Task: estimate the DFT-HSE06 result for an oxygen vacancy (V_O) in ErKO2 [R-3m] (remark: further charges may be stable; 4f levels left out).
Answer: transition level above valence band (+2/+1) 2.61 eV, transition level below conduction band (+2/+1) 3.03 eV, transition level above valence band (+1/0) 4.17 eV and transition level below conduction band (+1/0) 1.47 eV

Task: estimate the r2SCAN+rVV10 result for the Ir(110)–GeS monolayer interface (remark: the sheet didn't stay whole).
Answer: unrelaxed work of separation 3.823 J/m², spacing 1.677 Å and work function of the contact 4.820 eV

Task: estimate the DFT-r2SCAN result for YPd2Pt [P4/mmm].
Answer: permittivity at 633 nm (ε1) 19 and permittivity at 633 nm (ε2) 18

Q: What does r2SCAN+rVV10 give for GePdS3 [C2/m] (nonmagnetic calculation)?
A: The volume is 21.4 Å³/atom.

Q: What does DFT-HSE06 give for SrGe(PO4)2 [C2/c]?
A: The calculated band gap is 6.50 eV.

Q: What does DFT-r2SCAN give for Ta3W2Ru [P4/mmm]?
A: The elastic constant (C11) is 421 GPa, the elastic constant (C12) is 206 GPa, the elastic constant (C13) is 172 GPa, the elastic constant (C33) is 442 GPa, the elastic constant (C44) is 86.0 GPa and the elastic constant (C66) is 95.0 GPa.

Q: What does AM05 give for Ti4RuPd [P4/mmm]?
A: The density of states within about 0.2 eV of the Fermi level is 0.709 states/eV per atom.

Q: What does r2SCAN+SOC give for MoN3Y [Cmcm]?
A: The valence spin splitting is 0.00 meV, the valence spin splitting coefficient α is 0.00 eV Å, the conduction spin splitting is 0.00 meV and the conduction spin splitting coefficient α is 0.00 eV Å.

Task: estimate the r2SCAN+rVV10 result for GdS2Tl [P63/mmc].
Answer: energy above hull 0.0 meV/atom, cohesive energy 4.89 eV/atom, density 6.73 g/cm³ and formation energy with spin-orbit coupling -1.653 eV/atom

Q: What does r2SCAN+rVV10 give for K2SiO2(OH)2·5H2O [P21]?
A: The hole density of states mass is 11 m_e, the effective density of valence states at 300 K is 8.8e+20 per cm³ and the distance to the next valence band is 0.00 eV.

Task: estimate the HSE06+SOC result for holes in MgHfN2 [R-3m].
Answer: Seebeck coefficient at 600 K (doping 1e+18 per cm³) 669 μV/K, Seebeck coefficient at 600 K (doping 1e+19 per cm³) 472 μV/K, Seebeck coefficient at 600 K (doping 1e+20 per cm³) 288 μV/K and Seebeck coefficient at 600 K (doping 1e+21 per cm³) 132 μV/K

Task: estimate the DFT-r2SCAN result for RuTa2W [Fm-3m].
Answer: states at the Fermi level 0.25 per eV per atom

Task: estimate the DFT-r2SCAN result for Ge2MnSr [P21/m].
Answer: bulk modulus 55 GPa

When InS (β, orthorhombic, Pnnm) is measured, the band gap is 2.07 eV (indirect).
Q: What does DFT-r2SCAN give for indium(II) sulfide (InS) [R3m]?
A: The r2SCAN gap without the coupling is 0.85 eV.

Task: estimate the HSE06+SOC result for electrons in Hg3BeTe4 [P-43m].
Answer: highest power factor over relaxation time (300 K) 0.92 ×10¹⁰ W/(m K² s), highest power factor over relaxation time (600 K) 3.9 ×10¹⁰ W/(m K² s) and highest power factor over relaxation time (900 K) 11 ×10¹⁰ W/(m K² s)

Task: estimate the DFT-r2SCAN result for the 119Sn Mössbauer spectrum of Ga10SnZn2 [Fmmm].
Answer: isomer shift against CaSnO3 or SnO2 (Sn) 3.05 mm/s